Simulation summary

With r2SCAN meta-GGA, we obtain for tetragonal LaCo2GeB [I4mm] an average QTAIM atomic volume of La of 21.1 Å³, an average QTAIM atomic volume of Co of 12.4 Å³, an average QTAIM atomic volume of Ge of 19.0 Å³ and an average QTAIM atomic volume of B of 11.4 Å³.
With HSE06 hybrid DFT, we obtain for (NH4)3Al2(PO4)3 [C2/c] a theoretical bandgap of 6.84 eV.
With r2SCAN meta-GGA, we obtain for Ce2RhSi3 [P6/mmm] a μ0M of 0.16 T.
With PBEsol+DMFT at 600 K with a fixed double counting, paramagnetic, we obtain for tetragonal Co3Pd5 [P4/nmm] a PM-state E_gap (DMFT) of 0.0 eV, a largest DMFT instantaneous on-site magnetic moment (z component) of 2.00 Bohr magnetons and a largest long-time local moment (z component, paramagnetic DMFT) of 1.90 Bohr magnetons.
With r2SCAN meta-GGA, we obtain for orthorhombic Yb2PtGe6 [Amm2] a C_abs/V of a small sphere in water (400–700 nm) of 17 μm²/μm³ and a C_abs/V of a small sphere in water (700–1350 nm) of 4.4 μm²/μm³.
Calculations on cubic PtZr6Br15 [Im-3m] with r2SCAN+rVV10 yield an average QTAIM atomic volume of Pt of 29.1 Å³, an average QTAIM atomic volume of Zr of 13.7 Å³ and an average QTAIM atomic volume of Br of 34.3 Å³.
Calculations on orthorhombic Au3Ga [Cmcm] with r2SCAN meta-GGA yield an Au-5d N(EF) per eV per Au atom of 0.071, a Ga-4s N(EF) per eV per Ga atom of 0.13 and a Ga-4p N(EF) per eV per Ga atom of 0.25.
Calculations on monoclinic LiHgBr3 [C2/m] with r2SCAN+D3(BJ) yield an average volume per atom of 28.9 Å^3/atom.
Calculations on NaGaH3BP2O10 [C2/c] with r2SCAN meta-GGA (remark: has imaginary modes) yield an optical permittivity ε_opt of 2.62, an optical refractive index of 1.62, a double refraction of 0.045, a sub-bandgap reflectance of 0.056, an electronic polarizability of 14.3 Å³ per formula unit and a highest polar longitudinal optical phonon frequency of 3569 cm⁻¹.
Calculations on orthorhombic CaPt2Ge [Cmcm] with r2SCAN meta-GGA yield an ε1 at 633 nm of -2.6 and an ε2 at 633 nm of 17.
With r2SCAN meta-GGA, we obtain for Pd4CuAl [Cmmm] a plasma frequency ωp of 5.82 eV, a root-mean-square Fermi velocity of 7.51 ×10⁵ m/s, a figure of merit ρ0λ of 11.5 ×10⁻¹⁶ Ω m², a smallest principal plasma frequency of 5.18 eV, a maximum plasma frequency of 6.39 eV and a ρ0λ along the best axis of 10.0 ×10⁻¹⁶ Ω m².
With r2SCAN meta-GGA, we obtain for rhombohedral YAl3O6 [R-3] a crystal density of 4.217 g cm⁻³, a mean NN distance of 1.904 Å, a cell length a of 5.146 Å, a lattice parameter c of 13.69 Å and an average of the 6 shortest interatomic distances from the Al site of 1.947 Å.